GAM gives orthorhombic InYO3 an average high-frequency dielectric constant of 4.354 and a polarization-averaged long-wavelength refractive index of 2.087.

HSE06 predicts that a (10-10) slab of Cu2Si (P-62m) (4.0 Å thick layer) (remark: doubtful) has an electronic density of states near the Fermi level (within about 0.2 eV) of 0.321 states/eV per atom.

r2SCAN gives Ta2ThO7 (C2/m) an energy offset between the first and second valence bands of 0.26 eV.

HSE06 gives Ti3Y2O9 (Pnma) an ε_inf of 5.10, an optical index n of 2.26, a birefringence of 0.028, a R (below E_g) of 0.149 and an electronic polarizability α_e of 22.6 Å³ per formula unit.

r2SCAN+rVV10 with HSE06 band edges gives Pa-3 FeS2(100) on Pnnm FeP2(101) a valence-band offset (FeS2 minus FeP2) of -0.99 eV and a conduction-band offset (FeS2 minus FeP2) of -0.37 eV.

r2SCAN predicts that AuRa (Cmcm) has a logarithmic average phonon frequency ω_log in r2SCAN of 5.2 meV and a twice the first moment of the Eliashberg function α²F(ω) of 13 meV².

r2SCAN+rVV10 gives ThNdSb2 (I41/amd) a volume of 32.2 Å³/atom.

r2SCAN+rVV10 predicts that Er(OH)2Br (P21/m) has an effective mass of electrons at an angle of 7° to [101] of 0.76 m_0, a b-axis electron effective mass of 0.98 m_0 and an effective mass of electrons at an angle of 14° to [10−1] of 2.3 m_0.

PBEsol gives RbCeS2 (R-3m) a lowest zone-center optical phonon frequency (negative if imaginary) of 71.05 cm-1.

r2SCAN+rVV10 gives La4BiTeS2 (Imma) a nearest-neighbour La–S distance of 2.96 Å, a nearest-neighbour La–Bi distance of 3.24 Å and a nearest-neighbour La–Te distance of 3.25 Å.

PBEsol+DMFT gives CuIr2LiO6 (R3) a largest screened d-shell local moment in the paramagnetic phase of 0.949 μ_B and a largest equal-time local magnetic moment of any d shell of 1.006 μ_B.

r2SCAN gives the H_i defect in zinc-blende SiGe (F-43m) (ordered mixed crystal) a metastable charge-state transition level (1+/0) referenced to the VBM of 0.55 eV and a metastable charge-state transition level (0/1-) referenced to the VBM of 0.03 eV.

rev-vdW-DF2 gives CO2 (Pnma) a hole conductivity effective mass (directional harmonic mean) of 3.844 m_0.

r2SCAN predicts that GaFe14Mn (Cmmm) has a plasma frequency ω_p of 4.55 eV, a Fermi velocity v_F (rms) of 3.59 ×10⁵ m/s, an interconnect figure of merit ρλ of 11.6 ×10⁻¹⁶ Ω m², a minimum unscreened plasma frequency of 4.38 eV, a ħω_p (max) of 4.83 eV and a ρλ product along the best axis of 9.26 ×10⁻¹⁶ Ω m².

r2SCAN gives Ni4CaSr (F-43m) a total magnetic moment per atom of 0.11 μB/atom.

r2SCAN+rVV10 gives a random alloy of Pb0.5Mn0.5S (Fm-3m) (remark: The cell didn't keep the structure that is given, since its atoms lie 0.36 Å (rms) from their sites, so its values are those of a distorted form) an avg. interatomic distance for bonded Pb–S pairs of 2.95 Å and an avg. interatomic distance for bonded Mn–S pairs of 2.73 Å.

r2SCAN predicts that InAuMg (P-62m) has a CIELAB lightness L* of 89, an a* coordinate in CIELAB color space of 0.00, a yellowness (b*) of -1 and a metric chroma C*_ab of 1.

r2SCAN predicts that Mg2Te2O7 (Cm) has a nearest-neighbour Te–O distance of 1.83 Å and a nearest-neighbour Mg–O distance of 1.98 Å.

r2SCAN predicts that K3Ba2F8 (Cmmm) has a ΔH_f of -3.22 eV atom⁻¹.

r2SCAN predicts that IrRu (Pmma) has a computed band gap of 0.00 eV.

r2SCAN predicts that MnZrAs (P-62m) has a worst-axis ρ_0λ of 28.3 ×10⁻¹⁶ Ω m².

r2SCAN+rVV10 gives Al2HgCsCl8 (R-3) a distance to the convex hull of 81 meV atom⁻¹, an atomisation energy per atom of 3.36 eV atom⁻¹, a crystal density of 3.24 g cm⁻³ and a formation energy E_f calculated with spin–orbit coupling (SOC) of -1.726 eV atom⁻¹.

HSE06 predicts that SnNa (I41/acd) has a computed smallest direct band-gap energy E_g,dir of 0.77 eV, a computed E_gap with SO coupling of 0.73 eV and a computed direct band gap with SOC of 0.77 eV.

r2SCAN+rVV10 gives an orthorhombic PtF4(100)/rhombohedral Sr3V2O8(0001) junction a W_sep of 1.26 J m-2, a shortest nearest-neighbour distance across the interface of 2.06 Å and an interface dipole (ID) of 5.93 eV.

r2SCAN gives Sr2CuO6H6 (P21/c) a nearest-neighbour O–H distance of 0.97 Å, a nearest-neighbour Cu–O distance of 1.96 Å and a nearest-neighbour Sr–O distance of 2.50 Å.

r2SCAN+rVV10 gives C13H9N5O2 (P-1) an electron effective mass along a direction 30° from [100] of 2.9 m_0, an effective mass of electrons at an angle of 7° to [101] of 5.7 m_0 and a m_e* at 4° from the (010) plane normal of 20 m_0.

r2SCAN predicts that Cu4O10Se3 (P-1) has a distance to the convex hull of 0.0 meV atom⁻¹, an atomisation energy per atom of 3.82 eV atom⁻¹ and a crystal density of 4.44 g cm⁻³.

r2SCAN+U gives Ti3NaF10 (Fdd2) a T_Curie of 24 K, a T_MF of 37 K, a Curie-Weiss temperature θ_CW of 37 K, a magnon bandwidth of 36 meV, a magnon stiffness constant D of 42 meV Å² and an A_exch of 0.25 pJ/m.

r2SCAN gives In4NaRb (P6/mmm) an average Bader charge of Rb of 0.73 e, an average Bader charge of Na of 0.82 e and an average Bader charge of In of -0.39 e.

r2SCAN+rVV10 predicts that Bi2Ni2CoS2 (I212121) has a ΔH_f of -0.26 eV atom⁻¹.

r2SCAN predicts that YbPdIn4 (Cmcm) has an Yb 5d partial density of states at the Fermi level per eV per Yb atom of 0.36, an Yb 4f partial density of states at the Fermi level per eV per Yb atom of 0.92, a Pd 4d partial density of states at the Fermi level per eV per Pd atom of 0.15, an In 5s partial density of states at the Fermi level per eV per In atom of 0.059 and an In 5p partial density of states at the Fermi level per eV per In atom of 0.25.

r2SCAN predicts that Ir4MgBa2Ge4 (Cmcm) has a main component V_zz of the EFG tensor at Ba of 13.3 ×10²¹ V/m², an EFG asymmetry parameter η at the Ba site of 0.14, a magnitude of the Ba quadrupole coupling constant of 75.8 MHz, a highest NQR transition frequency for Ba of 38.0 MHz, a main component V_zz of the EFG tensor at Mg of -3.01 ×10²¹ V/m² and an EFG asymmetry parameter η at the Mg site of 0.41.